First-principles data

formula; system; functional; remark; σ[ε(+1/0)] over sites, level referenced to the VBM [eV]
a-Al2O3; Ce incorporated on the Al site; HSE06; "this method failed its lab check; a learned potential made the glass"; 0.50